DFT results

| formula | symmetry | functional | result |
|---|---|---|---|
| SrIr2As2 | I4/mmm | r²SCAN | conventional cell volume (Z = 2) 202.0 Å³ |
| Li2PtSn | F-43m | HISS | conventional cell volume 248.1 Å³; number of atoms in the cell 16 |
| zinc-blende ZnS | F4̄3m, cubic | LDA | conventional cell volume 149.6 Å³; number of formula units Z 4 |
| Ba2NbIrO6 | Fm-3m | PBEsol | conventional cell volume (40 atoms) 525.2 Å³ |
| HgSiS | Pmn21 | r²SCAN | conventional cell volume 141.1 Å³; number of formula units Z 2 |
| HgBa2CuO4 | P4/mmm | PET-OMat-S (machine-learned potential) | conventional cell volume 151.7 Å³; number of atoms in the cell 8 |
| Li2PdO2 | Immm | SevenNet-l3i5 (machine-learned potential) | conventional cell volume 107.8 Å³; number of atoms in the cell 10 |
| Bi₂GeTe₄ | I4̄m2, tetragonal | PBEsol | conventional cell volume 451.5 Å³; number of formula units Z 2 |
| SrMgTi₂O₆ | Fm3̄m, cubic | r2SCAN+D3(BJ) | conventional cell volume 455.8 Å³; number of atoms in the cell 40 |
| AlBiO₂ | C2/m, monoclinic | PBEsol | conventional cell volume (Z = 2) 108.9 Å³; volume per atom 13.61 Å³ |
| Ni₄GeSi₃ | Pm, monoclinic | MACE-MPA-0 (machine-learned potential) | conventional cell volume 99.76 Å³; number of formula units Z 1 |
| HfSi2O6 | C2 | PBE | conventional cell volume (Z = 2) 285.8 Å³ |
| marcasite-type FeP₂ | - | r²SCAN | conventional cell volume 75.42 Å³; number of formula units Z 2; volume per atom 12.57 Å³ |
| HfTiWN₃ | P3m1, trigonal | WC | conventional cell volume 61.95 Å³; number of atoms in the cell 6 |
| Y5Ga2Sb2 | Cmce | r²SCAN | conventional cell volume (Z = 4) 966.2 Å³; volume per atom 26.84 Å³ |
| HfZrC₂ | P6̄m2, hexagonal | PET-MAD-S 1.6 (machine-learned potential) | conventional cell volume 51.09 Å³; number of formula units Z 1; volume per atom 12.77 Å³ |
| TaW | Cmmm, orthorhombic | PBE | conventional cell volume 68.17 Å³; number of formula units Z 2 |
| Pd₂Cu₂In | C2/m, monoclinic | PET-MAD-S 1.6 (machine-learned potential) | conventional cell volume (Z = 2) 146.5 Å³ |
| CsLiCdS2 | P3m1 | WC | conventional cell volume 126.5 Å³; number of formula units Z 1 |
| MnHg₂ | P6/mmm, hexagonal | PBE | conventional cell volume (Z = 1) 62.04 Å³; volume per atom 20.68 Å³ |
| Al₃BNP₃ | Cm, monoclinic | r²SCAN | conventional cell volume 250.1 Å³; number of atoms in the cell 16 |
| HgZnSe2 | P3m1 | PBE+D3(BJ) | conventional cell volume 103.8 Å³; number of atoms in the cell 4 |
| SrReN₃ | P2₁/c, monoclinic | r2SCAN+rVV10 | conventional cell volume (20 atoms) 317.0 Å³ |
| HfNbSe₄ | P2/m, monoclinic | HSE06+D3(BJ) | conventional cell volume 129.2 Å³; number of atoms in the cell 6 |
| TaNbCN | R3m | LAK | conventional cell volume (hexagonal axes) 137.5 Å³; number of formula units Z 3; volume per atom 11.46 Å³ |
| Nb₂WMo₈ | C2/m, monoclinic | r2SCAN+rVV10 | conventional cell volume (22 atoms) 350.4 Å³ |
| MoRhCu2 | P4/mmm | SCAN | conventional cell volume (Z = 1) 52.37 Å³ |
| Ta₄GeSn₃ | P4̄3m, cubic | r2SCAN+rVV10 | conventional cell volume 231.4 Å³; number of formula units Z 1 |
| TlInZnSiTe₄ | I222, orthorhombic | LDA | conventional cell volume (16 atoms) 436.7 Å³ |
| Mg₂SnSe₄ | I4̄, tetragonal | r2SCAN+rVV10 | conventional cell volume (14 atoms) 385.0 Å³ |
| Zr₂WAl₂ | P4/mbm, tetragonal | HSE06 | conventional cell volume 183.8 Å³; number of atoms in the cell 10 |
| Rb₂PtSe₂ | Immm, orthorhombic | r2SCAN+rVV10 | conventional cell volume (10 atoms) 287.1 Å³ |